First-principles data

Crystal & Space group & Method & Result \\
\hline
monoclinic Tl2Np2PuS6 & C2/m, No. 12 & r2SCAN+rVV10 & Tl 6s PDOS per atom integrated over occupied states 1.9; centre of gravity of the occupied Tl 6s states with respect to the Fermi energy -4.82 eV; Tl 6p PDOS per atom integrated over occupied states 0.8; Np 6d PDOS per atom integrated over occupied states 2.0; Np 5f PDOS per atom integrated over occupied states 4.1; centre of gravity of the occupied Np 5f states with respect to the Fermi energy -0.80 eV \\
Fr2Ag2ZrTe4 & C222 & r2SCAN+rVV10 & Ag 4d PDOS per atom integrated over occupied states 9.9; occupied Ag 4d band center relative to the valence band maximum -3.86 eV; Zr 4d PDOS per atom integrated over occupied states 3.0; occupied Zr 4d band center relative to the valence band maximum -1.96 eV; Te 5s PDOS per atom integrated over occupied states 1.8; occupied Te 5s band center relative to the valence band maximum -10.56 eV \\
beta-K2SO4-type Cs2SeO4 & Pnma, No. 62 & DFT (r2SCAN) & Cs 5p PDOS per atom integrated over occupied states 5.9; occupied Cs 5p band center relative to the valence band maximum -5.91 eV; Se 4p PDOS per atom integrated over occupied states 1.4; occupied Se 4p band center relative to the valence band maximum -4.57 eV; O 2p PDOS per atom integrated over occupied states 5.0; occupied O 2p band center relative to the valence band maximum -1.55 eV \\
Ba3LaHf2O9 & P-3m1 & DFT (r2SCAN) & Hf 5d PDOS per atom integrated over occupied states 1.8; centre of gravity of the occupied Hf 5d states with respect to the Fermi energy -2.59 eV; O 2p PDOS per atom integrated over occupied states 5.0; centre of gravity of the occupied O 2p states with respect to the Fermi energy -1.50 eV \\
Ti4WC4N & R-3m & DFT (r2SCAN) & N 2p PDOS per atom integrated over occupied states 4.2; centre of gravity of the occupied N 2p states with respect to the Fermi energy -5.07 eV \\
tetragonal LaZn4Ga3 & P4/mmm, No. 123 & DFT (r2SCAN) & La 5d PDOS per atom integrated over occupied states 2.4; centre of gravity of the occupied La 5d states with respect to the Fermi energy -2.37 eV; La 4f PDOS per atom integrated over occupied states 0.2; centre of gravity of the occupied La 4f states with respect to the Fermi energy -1.49 eV; Zn 3d PDOS per atom integrated over occupied states 9.9; centre of gravity of the occupied Zn 3d states with respect to the Fermi energy -7.51 eV \\
cubic NaGdCu6O8 & Pm-3, No. 200 & r2SCAN+U & O 2p PDOS per atom integrated over occupied states 5.1; occupied O 2p band center relative to the valence band maximum -3.30 eV \\
cubic YVF6 & Fm-3m, No. 225 & r2SCAN+U & Y 4d PDOS per atom integrated over occupied states 0.9; occupied Y 4d band center relative to the valence band maximum -5.27 eV; V 3d PDOS per atom integrated over occupied states 2.9; occupied V 3d band center relative to the valence band maximum -2.35 eV; F 2p PDOS per atom integrated over occupied states 5.6; occupied F 2p band center relative to the valence band maximum -4.69 eV \\
monoclinic KTl2WCl8 & P2/m, No. 10 & r2SCAN+U+rVV10 & K 3p PDOS per atom integrated over occupied states 6.0; occupied K 3p band center relative to the valence band maximum -12.29 eV; Tl 6s PDOS per atom integrated over occupied states 1.9; occupied Tl 6s band center relative to the valence band maximum -3.30 eV; Tl 6p PDOS per atom integrated over occupied states 0.8; W 5d PDOS per atom integrated over occupied states 4.2 \\
orthorhombic ZrTa5 & Cmmm, No. 65 & DFT (r2SCAN) & Zr 4d PDOS per atom integrated over occupied states 3.2; centre of gravity of the occupied Zr 4d states with respect to the Fermi energy -1.60 eV; Ta 5d PDOS per atom integrated over occupied states 4.0; centre of gravity of the occupied Ta 5d states with respect to the Fermi energy -1.64 eV \\
C13H16I2N4O & P-1 & r2SCAN+rVV10 & C 2p PDOS per atom integrated over occupied states 2.6; occupied C 2p band center relative to the valence band maximum -5.95 eV; H 1s PDOS per atom integrated over occupied states 0.6; occupied H 1s band center relative to the valence band maximum -6.59 eV; O 2p PDOS per atom integrated over occupied states 4.6; occupied O 2p band center relative to the valence band maximum -3.92 eV \\
tetragonal LaNi4P2 & P42/mnm, No. 136 & DFT (r2SCAN) & La 5d PDOS per atom integrated over occupied states 2.6; La 4f PDOS per atom integrated over occupied states 0.3; centre of gravity of the occupied La 4f states with respect to the Fermi energy -2.38 eV; Ni 3d PDOS per atom integrated over occupied states 8.9; centre of gravity of the occupied Ni 3d states with respect to the Fermi energy -1.96 eV; P 3p PDOS per atom integrated over occupied states 3.8 \\
orthorhombic Co5In & Cmmm, No. 65 & DFT (r2SCAN) & Co 3d PDOS per atom integrated over occupied states 7.7; centre of gravity of the occupied Co 3d states with respect to the Fermi energy -3.08 eV; In 5s PDOS per atom integrated over occupied states 1.3; centre of gravity of the occupied In 5s states with respect to the Fermi energy -7.24 eV; In 5p PDOS per atom integrated over occupied states 2.9; centre of gravity of the occupied In 5p states with respect to the Fermi energy -4.12 eV \\
monoclinic TaVSb4 & Cm, No. 8 & DFT (r2SCAN) & Sb 5p PDOS per atom integrated over occupied states 3.4; centre of gravity of the occupied Sb 5p states with respect to the Fermi energy -3.41 eV \\
orthorhombic Ta6Si5 & Ibam, No. 72 & DFT (r2SCAN) & Ta 5d PDOS per atom integrated over occupied states 4.2; centre of gravity of the occupied Ta 5d states with respect to the Fermi energy -3.09 eV; Si 3p PDOS per atom integrated over occupied states 2.8; centre of gravity of the occupied Si 3p states with respect to the Fermi energy -4.36 eV \\
cubic CrFeAs & F-43m, No. 216 & DFT (r2SCAN) & Cr 3d PDOS per atom integrated over occupied states 5.0; centre of gravity of the occupied Cr 3d states with respect to the Fermi energy -2.47 eV; Fe 3d PDOS per atom integrated over occupied states 6.8; centre of gravity of the occupied Fe 3d states with respect to the Fermi energy -3.09 eV; As 4s PDOS per atom integrated over occupied states 1.6; centre of gravity of the occupied As 4s states with respect to the Fermi energy -12.10 eV \\
La5Cu19P12 & P-62m & DFT (r2SCAN) & La 5d PDOS per atom integrated over occupied states 2.3; La 4f PDOS per atom integrated over occupied states 0.2; centre of gravity of the occupied La 4f states with respect to the Fermi energy -2.09 eV; Cu 3d PDOS per atom integrated over occupied states 9.7; centre of gravity of the occupied Cu 3d states with respect to the Fermi energy -3.35 eV; P 3p PDOS per atom integrated over occupied states 4.1 \\
monoclinic C10H8O6Pb & C2/c, No. 15 & r2SCAN+rVV10 & Pb 6s PDOS per atom integrated over occupied states 1.9; occupied Pb 6s band center relative to the valence band maximum -5.09 eV; Pb 6p PDOS per atom integrated over occupied states 0.9; occupied Pb 6p band center relative to the valence band maximum -3.34 eV; H 1s PDOS per atom integrated over occupied states 0.6; occupied H 1s band center relative to the valence band maximum -5.45 eV \\
hexagonal Ba3Co(CN)3 & P63/m, No. 176 & DFT (r2SCAN) & Ba 5p PDOS per atom integrated over occupied states 5.9; occupied Ba 5p band center relative to the valence band maximum -13.82 eV; Co 3d PDOS per atom integrated over occupied states 7.8; occupied Co 3d band center relative to the valence band maximum -2.07 eV; C 2p PDOS per atom integrated over occupied states 2.8; occupied C 2p band center relative to the valence band maximum -5.42 eV \\
monoclinic Ag2ScTe3 & P21/m, No. 11 & r2SCAN+rVV10 & Ag 4d PDOS per atom integrated over occupied states 9.8; centre of gravity of the occupied Ag 4d states with respect to the Fermi energy -4.39 eV; Sc 3d PDOS per atom integrated over occupied states 1.8; centre of gravity of the occupied Sc 3d states with respect to the Fermi energy -1.77 eV; Te 5s PDOS per atom integrated over occupied states 1.9; centre of gravity of the occupied Te 5s states with respect to the Fermi energy -10.74 eV \\
monoclinic CsNa2Cl3·2H2O & C2/c, No. 15 & DFT (r2SCAN) & Cs 5p PDOS per atom integrated over occupied states 6.0; occupied Cs 5p band center relative to the valence band maximum -5.92 eV; O 2p PDOS per atom integrated over occupied states 5.0; occupied O 2p band center relative to the valence band maximum -3.77 eV; H 1s PDOS per atom integrated over occupied states 0.4; occupied H 1s band center relative to the valence band maximum -6.50 eV \\
monoclinic NaSn(CO3)(PO4) & P21/m, No. 11 & DFT (r2SCAN) & Sn 5s PDOS per atom integrated over occupied states 0.6; occupied Sn 5s band center relative to the valence band maximum -7.89 eV; Sn 5p PDOS per atom integrated over occupied states 0.9; occupied Sn 5p band center relative to the valence band maximum -5.59 eV; C 2p PDOS per atom integrated over occupied states 1.4; occupied C 2p band center relative to the valence band maximum -5.14 eV \\
trigonal ZrPdCuAl & P-3m1, No. 164 & DFT (r2SCAN) & Al 3p PDOS per atom integrated over occupied states 2.5; centre of gravity of the occupied Al 3p states with respect to the Fermi energy -2.87 eV \\
monoclinic La3In3Ga & C2/m, No. 12 & DFT (r2SCAN) & In 5p PDOS per atom integrated over occupied states 2.1; centre of gravity of the occupied In 5p states with respect to the Fermi energy -1.68 eV; Ga 4s PDOS per atom integrated over occupied states 1.1; centre of gravity of the occupied Ga 4s states with respect to the Fermi energy -6.34 eV; Ga 4p PDOS per atom integrated over occupied states 2.2; centre of gravity of the occupied Ga 4p states with respect to the Fermi energy -2.46 eV \\